First-principles data

Crystal  Symmetry  Functional  Result
Zn2Sn2GeO8  C2  MACE-MPA-0+D3(BJ) (machine-learned potential)  highest zone-centre vibration of the computed cell 653.4 cm⁻¹
BaSrWMoO8  I-4  HSE06 hybrid DFT  highest zone-centre vibration of the computed cell 962.3 cm⁻¹; energy of mixing from Ba2WMoO8 and Sr2WMoO8 in the I-4 structure 9.711 meV/atom
Mg2Zn2SO3  Cm  DFT (PBEsol)  highest zone-centre vibration of the computed cell 552.6 cm⁻¹; energy of mixing from MgZnS2 and MgZnO2 in the Cm structure 35.25 meV/atom
K2NaLiSe2  P-4m2  r2SCAN meta-GGA  highest zone-centre vibration of the computed cell 297.8 cm⁻¹
Ca4Cu4As2BiSb  Imm2  PET-OMat-S (machine-learned potential)  highest zone-centre vibration of the computed cell 237.1 cm⁻¹
arsenopyrite-type FeAsTe  -  N12  highest zone-centre vibration of the computed cell 345.3 cm⁻¹
ZnMg3SeS3  Pmm2  r2SCAN+D4  highest zone-centre vibration of the computed cell 361.1 cm⁻¹
Li4CuNBrCl  Imm2  HSE06 hybrid DFT  highest zone-centre vibration of the computed cell 754.2 cm⁻¹; energy of mixing from Li4CuNBr2 and Li4CuNCl2 in the Immm structure 3.710 meV/atom
AlSeCl  P3m1  PET-OMAD-S+D3(BJ) (machine-learned potential)  highest zone-centre vibration of the computed cell 559.9 cm⁻¹
Cd4TeO3  P-43m  DFT (PBEsol)  highest zone-centre vibration of the computed cell 377.5 cm⁻¹; energy of mixing from CdTe and CdO in the F-43m structure 139.4 meV/atom
LaY4Ta2O12  Cm  r2SCAN meta-GGA  highest zone-centre vibration of the computed cell 761.7 cm⁻¹; energy of mixing from La5Ta2O12 and Y5Ta2O12 in the C2/m structure 16.37 meV/atom
Cs2CdSeS  Ima2  LC-ωPBE+SOC  highest zone-centre vibration of the computed cell 265.3 cm⁻¹; energy of mixing from Cs2CdS2 and Cs2CdSe2 in the Ibam structure 3.230 meV/atom
Cd4SSeTe2  Amm2  optB88-vdW  highest zone-centre vibration of the computed cell 237.5 cm⁻¹
Mg3Zn2S3Se2  Cm  PBE0  highest zone-centre vibration of the computed cell 363.4 cm⁻¹
Rb3ScCl6  R-3  DFT-LDA  highest zone-centre vibration of the computed cell 307.5 cm⁻¹
NiRhAl3  Cmcm  MACE-MPA-0 (machine-learned potential)  highest zone-centre vibration of the computed cell 376.4 cm⁻¹; energy of mixing from Ni2Al3 and Rh2Al3 in the I4/mmm structure 17.07 meV/atom
Fr2RbBiH2F4  I4/mmm  PET-MAD-S 1.6 (machine-learned potential)  highest zone-centre vibration of the computed cell 1292 cm⁻¹
SrPdMnSi2  F222  PET-OMat-S (machine-learned potential)  highest zone-centre vibration of the computed cell 355.1 cm⁻¹
RbMgBi  P4/nmm  DFT (PBEsol)  highest zone-centre vibration of the computed cell 241.9 cm⁻¹
Ti6InBi  P-6m2  PET-MAD-S 1.6 (machine-learned potential)  highest zone-centre vibration of the computed cell 275.0 cm⁻¹
Ba3Sr3P3I2Cl  Cm  r2SCAN meta-GGA  highest zone-centre vibration of the computed cell 236.5 cm⁻¹; energy of mixing from BaSrPCl and BaSrPI in the R3m structure 14.6 meV/atom
Ca4BiTe2Br  I4/mmm  HSE06 hybrid DFT  highest zone-centre vibration of the computed cell 179.9 cm⁻¹
Pt2Co5NiGe4  Fmm2  MACE-MPA-0 (machine-learned potential)  highest zone-centre vibration of the computed cell 308.2 cm⁻¹; energy of mixing from PtNi3Ge2 and PtCo3Ge2 in the P4mm structure 0.876 meV/atom